DFT results

| crystal | symmetry | theory | layer thickness between outermost nuclei [Å] | layer strain when freed [%] | layer spacing in the crystal [Å] | shortest contact between layers [Å] |
|---|---|---|---|---|---|---|
| LiSrSeCl | R-3m | r2SCAN+rVV10 | 9.97 | -1.6 | 12.08 | 3.48 |